Computed values

Compound	Symmetry	Functional	Remark	Result
HfWSi2C4	P3m1	PET-MAD-S 1.6 (machine-learned potential)	-	volume of the unit cell (Z = 1) 98.13 Å³
Mo₄CuAl₃	No. 156	r²SCAN+SOC	-	volume of the unit cell 120.8 Å³; number of formula units Z 1; volume per atom 15.10 Å³
VF₂ (vanadium(II) fluoride)	No. 18	r²SCAN+U+rVV10	-	volume of the unit cell (18 atoms) 216.9 Å³
calcite-type cobalt(II) carbonate	-	HSE06	-	volume of the unit cell (hexagonal axes, Z = 6) 282.0 Å³
CuUCl₆	No. 12	r²SCAN+U+rVV10	-	volume of the unit cell (Z = 2) 401.0 Å³
HgCd₂Zn₂S₅	No. 160	Stillinger-Weber (force field)	-	volume of the unit cell (hexagonal axes, 30 atoms) 681.7 Å³
Ba3Pt4Bi4	Immm	r2SCAN	-	volume of the unit cell 651.0 Å³; number of atoms in the cell 22
Sc₄Si₃GeO₁₄	No. 1	PBEsol	-	volume of the unit cell (22 atoms) 255.4 Å³
NiAuSn₂	No. 11	HSE06	-	volume of the unit cell (Z = 2) 151.5 Å³
Zr₂N₂ClF	No. 164	HSE06+D3	-	volume of the unit cell 168.6 Å³; number of formula units Z 2
Pt4GeSi	P4/mmm	PBEsol	-	volume of the unit cell 95.55 Å³; number of formula units Z 1
BaPt4O8	R-3m	PBEsol	-	volume of the unit cell (hexagonal axes, Z = 3) 629.4 Å³
SnGeSSe	No. 160	r2SCAN	-	volume of the unit cell (hexagonal axes, 12 atoms) 295.7 Å³
NaTe₂O₄Cl	No. 123	r²SCAN+rVV10	-	volume of the unit cell (8 atoms) 118.2 Å³; volume per atom 14.77 Å³
AlTi₄Se₈	No. 216	r2SCAN	-	volume of the unit cell (52 atoms) 1155 Å³
Hg₆S₅Se	No. 12	SevenNet-l3i5 (machine-learned potential)	-	volume of the unit cell (Z = 2) 532.6 Å³; volume per atom 22.19 Å³
PbZn₂O₃	No. 71	PBEsol	-	volume of the unit cell (Z = 2) 149.5 Å³
CuSeO₃ (copper(II) selenite)	No. 2	rVV10	not the ground state	volume of the unit cell (Z = 2) 143.5 Å³
27R-SiC	R3m	GFN1-xTB (tight binding)	-	volume of the unit cell (hexagonal axes) 609.8 Å³; number of formula units Z 27; volume per atom 11.29 Å³
SnHfS₃Te	No. 156	LDA	-	volume of the unit cell 139.7 Å³; number of formula units Z 1
Cs₃Cu₅Mg₃F₂₄	No. 8	r²SCAN+U	-	volume of the unit cell 1044 Å³; number of formula units Z 2
K₂NbOBr₅	No. 44	r²SCAN+rVV10	-	volume of the unit cell 531.5 Å³; number of formula units Z 2; volume per atom 29.53 Å³
Cs₂Pb₂Br₃I₃	No. 47	PBE	-	volume of the unit cell 479.9 Å³; number of formula units Z 1
Pb₂ZnO₃	No. 99	rev-vdW-DF2	-	volume of the unit cell (12 atoms) 215.4 Å³